First-principles data

La4BiAs3 (space group Pmmm)
functional: HSE06
calculated band gap with spin-orbit coupling: 0.00 eV

Al₄Cu₄WTa₃ (space group Cm), Hf incorporated on the Ta sublattice (next to 7 Al, 5 Cu, 1 Ta and 3 W), on 1 of 9 sublattice sites
functional: MACE-MPA-0 (machine-learned potential)
substitution energy: -0.26 eV

AlRu₆Si₅ (space group Immm)
functional: r²SCAN
resistivity times mean free path along worst axis: 16.0 ×10⁻¹⁶ Ω m²

MgSrBaTeO₆ (space group F-43m)
functional: HSE06
net moment: 0.00 μB/atom

InScY₂N₄ (space group Pmmm), under an applied pressure of 10 GPa
functional: r²SCAN
lattice constant a: 3.320 Å
lattice constant b: 4.662 Å
lattice constant c: 6.614 Å
density: 6.384 g/cm³
mean distance to the nearest neighbour: 2.313 Å
shortest distance from In to its first shell of neighbours: 2.331 Å

BiSn₄Sb (space group Pmmm)
functional: r2SCAN+rVV10
unscreened plasma energy of free electrons: 9.27 eV
least unscreened plasma energy over polarisations: 8.93 eV
lowest plasmon: 14.04 eV
plasmonic quality −ε1/ε2 at 633 nm: 1.2
sunlight absorbed by an opaque piece: 13 %
daylight through a 10 nm film: 13 %

film of BaSi₆ on Ga₂AsP(001)
functional: r²SCAN
interface energy: -0.60 J/m²

SnNiF₆ (space group C2/m)
functional: r2SCAN+U
electrons per atom (filled shells, Ni 3d): 8.1
band centre from the valence band top (filled shells, Ni 3d): -1.34 eV
electrons per atom (filled shells, Sn 5s): 0.5
band centre from the valence band top (filled shells, Sn 5s): -6.90 eV
electrons per atom (filled shells, Sn 5p): 0.6
band centre from the valence band top (filled shells, Sn 5p): -4.24 eV

CuAg₂PTe₄ (space group I-4)
functional: HSE06
calculated band gap: 0.52 eV

MoN(10-11) (P6₃mc) deposited on Si₃N₄(10-10) (P31c)
functional: r2SCAN+rVV10
remark: this method failed a lab check: work of separation
work of separation: 2.80 J/m²

Ga(NO2)(NO3)4 (space group I-4)
functional: r2SCAN+rVV10
hole mass (in the ab plane): 19 m_e
hole mass (along c): 20 m_e

InMgAg₂F₇ (space group Imma)
functional: r²SCAN
bulk over shear modulus: 3.01
longitudinal sound speed: 4.51 km/s
transverse sound speed: 2.17 km/s
mean sound speed: 2.44 km/s
Debye temperature: 301 K
minimum lattice thermal conductivity: 0.85 W/(m K)

Zn₂HgMg₂Te₅ (space group R3m), under +2.25% shear between [0001] and [11-20]
functional: PET-OMAD-S (machine-learned potential)
lowest optical phonon at the zone centre (negative if imaginary): 14.69 cm⁻¹

In₂CaAs (space group Amm2)
functional: r2SCAN+rVV10
interband ε2 (0.5 eV): 40
interband ε2 (0.75 eV): 29
interband ε2 (1 eV): 28
interband ε2 (1.25 eV): 24
interband ε2 (1.5 eV): 16
interband ε2 (2 eV): 16

MgCd₅S₃Se₃ (space group P3m1)
functional: r2SCAN+D3(BJ)
calculated smallest direct gap: 1.417 eV

CrHf₂N₃ (space group Immm), (0 0 1) facet, film thickness 18.4 Å
functional: PBEsol
work function: 3.58 eV

AuPt₂Pd₃ (space group P4/mmm)
functional: r²SCAN
mean field temperature: 246 K
Curie Weiss temperature: 241 K
magnon bandwidth: 516 meV

epsilon-GaSe, N incorporated on the Se sublattice, crystallographic position 2i, (x, y, z) = (2/3, 1/3, 0.15)
functional: r2SCAN+rVV10 with HSE06 band edges
transition level above valence band (0/-1): 0.18 eV
transition level below conduction band (0/-1): 1.66 eV

VTl₄Br₇ (space group C2/m)
functional: r2SCAN+U+rVV10
energy above hull: 39 meV/atom
density: 6.17 g/cm³
formation energy with spin-orbit coupling: -0.896 eV/atom

CrAg₆F₁₂ (space group R-3)
functional: r²SCAN
mean phonon frequency: 200 cm-1
Debye temperature of the mean phonon frequency: 384 K
widest phonon gap: 58 cm-1
zero point energy: 37.2 meV/atom
isochoric specific heat at 298 K: 0.462 J/(g K)

Al₃Sc₅ (space group I4/mmm)
functional: PET-OMat-S (machine-learned potential)
energy of formation: -0.34 eV/atom

film of CrP₂ on Si(110)
functional: r2SCAN with HSE06 band edges
remark: this method failed its lab check
electron barrier: 0.43 eV
hole barrier: 0.69 eV

Cr2USe6 (space group C2/m)
functional: r2SCAN+rVV10
mean Bader charge (Cr): 1.21 e
mean Bader charge (U): 1.92 e
mean Bader charge (Se): -0.72 e

AuPb3 (space group I-42m)
functional: r2SCAN+rVV10
density: 12.66 g/cm³
energy above competing phases: -2 meV/atom
cohesive energy: 3.34 eV/atom
states at Fermi level: 0.44 per eV per atom
measured: density = 12.8 g/cm³ (tetragonal)